DFT results

Calculations on Rb3Cu2HgF9 in P-3m1 with DFT-r2SCAN yield a hull distance of 25 meV atom⁻¹, a cohesive energy of the solid of 3.51 eV per atom, a D(E_F) of 0.12 per eV per atom, a γ_band of 4.3 mJ/(mol K²), a mass density of 5.58 g/cm^3 and a DFT+SOC formation energy of -2.283 eV per atom.
Calculations on TiTa5Ru6 in Immm with DFT-r2SCAN yield a hull distance of 34 meV atom⁻¹, a cohesive energy of the solid of 7.32 eV per atom, a D(E_F) of 0.77 per eV per atom, a γ_band of 21.7 mJ/(mol K²), a mass density of 13.94 g/cm^3 and a DFT+SOC formation energy of -0.471 eV per atom.
Calculations on Be2(BO3)F in R-3c with DFT-r2SCAN yield a Cv (T = 50 K) of 9.8 J/(mol K), a Cv (T = 100 K) of 28.0 J/(mol K), a Cv (T = 200 K) of 63.0 J/(mol K), a Cv (T = 298 K) of 93.1 J/(mol K), a Cv (T = 600 K) of 140.7 J/(mol K) and a Cv (T = 1000 K) of 160.3 J/(mol K).
Calculations on BaCrTeO6 in C2 with DFT-r2SCAN yield a Cv (T = 50 K) of 33.3 J/(mol K), a Cv (T = 100 K) of 71.1 J/(mol K), a Cv (T = 200 K) of 129.6 J/(mol K), a Cv (T = 298 K) of 166.5 J/(mol K), a Cv (T = 600 K) of 206.1 J/(mol K) and a Cv (T = 1000 K) of 217.8 J/(mol K).
With DFT-r2SCAN, we obtain for Ca2SnGe in P2_1/m a hull distance of 17 meV atom⁻¹, a cohesive energy of the solid of 3.56 eV per atom, a D(E_F) of 0.38 per eV per atom, a γ_band of 3.60 mJ/(mol K²), a mass density of 4.10 g/cm^3 and a DFT+SOC formation energy of -0.737 eV per atom.
With PBEsol+DMFT, we obtain for Hf2MoAg in P4/mmm an electronic specific-heat coefficient γ of 7.696 mJ/(mol K²).
Calculations on La2Y6Sc in P-6m2 with DFT-r2SCAN yield a hull distance of 86 meV atom⁻¹, a cohesive energy of the solid of 3.98 eV per atom, a D(E_F) of 0.84 per eV per atom, a γ_band of 17.82 mJ/(mol K²) and a mass density of 4.67 g/cm^3.
With DFT-r2SCAN, we obtain for MnCo3 in Pm-3m a hull distance of 141 meV atom⁻¹, a cohesive energy of the solid of 4.32 eV per atom, a D(E_F) of 0.82 per eV per atom, a γ_band of 7.72 mJ/(mol K²) and a mass density of 8.21 g/cm^3.
With DFT-r2SCAN, we obtain for Ti2PdSb in P4/mmm a hull distance of 66 meV atom⁻¹, a cohesive energy of the solid of 4.55 eV per atom, a D(E_F) of 0.38 per eV per atom, a γ_band of 3.60 mJ/(mol K²), a mass density of 7.79 g/cm^3 and a DFT+SOC formation energy of -0.543 eV per atom.
Calculations on Mg2Pd6P in Immm with DFT-r2SCAN yield a hull distance of 23 meV atom⁻¹, a cohesive energy of the solid of 4.10 eV per atom, a D(E_F) of 0.44 per eV per atom, a γ_band of 9.36 mJ/(mol K²) and a mass density of 8.30 g/cm^3.
With DFT-r2SCAN, we obtain for ZrFe4Au in F-43m a hull distance of 69 meV atom⁻¹, a cohesive energy of the solid of 4.78 eV per atom, a D(E_F) of 0.35 per eV per atom, a γ_band of 4.92 mJ/(mol K²), a mass density of 10 g/cm^3 and a DFT+SOC formation energy of -0.162 eV per atom.
With r²SCAN+rVV10, we obtain for Ba3Sc2Bi4 in C2/m a Cv (T = 50 K) of 135.9 J/(mol K), a Cv (T = 100 K) of 188.1 J/(mol K), a Cv (T = 200 K) of 213.3 J/(mol K), a Cv (T = 298 K) of 219.6 J/(mol K), a Cv (T = 600 K) of 223.2 J/(mol K) and a Cv (T = 1000 K) of 224.1 J/(mol K).
Calculations on Au3Sb2 in Ibam with DFT-r2SCAN yield a hull distance of 55 meV atom⁻¹, a cohesive energy of the solid of 3.05 eV per atom, a D(E_F) of 0.41 per eV per atom, a γ_band of 4.85 mJ/(mol K²), a mass density of 12.29 g/cm^3 and a DFT+SOC formation energy of 0.022 eV per atom.
Calculations on YCuSe2 in P3m1 with DFT-r2SCAN yield a Cv (T = 50 K) of 36.8 J/(mol K), a Cv (T = 100 K) of 72.0 J/(mol K), a Cv (T = 200 K) of 91.2 J/(mol K), a Cv (T = 298 K) of 95.6 J/(mol K), a Cv (T = 600 K) of 98.8 J/(mol K) and a Cv (T = 1000 K) of 99.6 J/(mol K).
With DFT-r2SCAN, we obtain for BaIr2PdGa4 in R-3m a hull distance of 82 meV atom⁻¹, a cohesive energy of the solid of 4.52 eV per atom, a D(E_F) of 0.32 per eV per atom, a γ_band of 6.00 mJ/(mol K²), a mass density of 9.91 g/cm^3 and a DFT+SOC formation energy of -0.544 eV per atom.
Calculations on SrIn4Ge2 in Cmmm with DFT-r2SCAN yield a hull distance of 121 meV atom⁻¹, a cohesive energy of the solid of 2.91 eV per atom, a D(E_F) of 0.45 per eV per atom, a γ_band of 7.49 mJ/(mol K²) and a mass density of 6.27 g/cm^3.
Calculations on MoSi2-type Cr2Al (uniaxial strain ∥ [100]: -2%) with PBEsol+DMFT yield an electronic specific-heat coefficient γ of 9.351 mJ/(mol K²).
Calculations on VCrRh in P4/nmm with DFT-r2SCAN yield a hull distance of 100 meV atom⁻¹, a cohesive energy of the solid of 4.73 eV per atom, a D(E_F) of 0.61 per eV per atom, a γ_band of 4.32 mJ/(mol K²) and a mass density of 8.55 g/cm^3.
With PET-OMAD-S (machine-learned potential), we obtain for NiPd3In4 in Im-3m a mean coefficient of linear thermal expansion at T = 300 K of 18.20 ppm/K, a Grüneisen coefficient at a temperature of 300 K of 2.906, a heat capacity at constant pressure (300 K) of 203.44 J/(mol K) and a S(298.15 K) of 341.20 J/(mol K).
Calculations on CrMnSi2 in P2_1 with r²SCAN, quasi-harmonic to first order, at constant pressure, with the electrons' part, if any yield a heat capacity at constant pressure at 300 K (r2SCAN) of 86.4 J/(mol K).
Calculations on Ba2CuO2F2 in I4/mmm with DFT-r2SCAN yield a phonon contribution to the entropy (T = 50 K) of 17.5 J/(mol K), a phonon contribution to the entropy (T = 100 K) of 64.4 J/(mol K), a phonon contribution to the entropy (T = 200 K) of 147.0 J/(mol K), a phonon contribution to the entropy (T = 298 K) of 206.5 J/(mol K), a phonon contribution to the entropy (T = 600 K) of 322.0 J/(mol K) and a phonon contribution to the entropy (T = 1000 K) of 409.5 J/(mol K).
Calculations on CuAgZnGa in P4mm with DFT-r2SCAN yield a hull distance of 80 meV atom⁻¹, a cohesive energy of the solid of 2.78 eV per atom, a D(E_F) of 0.24 per eV per atom, a γ_band of 2.24 mJ/(mol K²) and a mass density of 8.76 g/cm^3.
With DFT-r2SCAN, we obtain for Sc4Rh2Au in R-3m a hull distance of 99 meV atom⁻¹, a cohesive energy of the solid of 5.17 eV per atom, a D(E_F) of 0.44 per eV per atom, a γ_band of 7.21 mJ/(mol K²), a mass density of 7.18 g/cm^3 and a DFT+SOC formation energy of -0.834 eV per atom.
Calculations on carlfriesite (CaTe3O8) with DFT-r2SCAN yield a Cv (T = 50 K) of 35 J/(mol K), a Cv (T = 100 K) of 94 J/(mol K), a Cv (T = 200 K) of 180 J/(mol K), a Cv (T = 298 K) of 228 J/(mol K), a Cv (T = 600 K) of 277 J/(mol K) and a Cv (T = 1000 K) of 290 J/(mol K).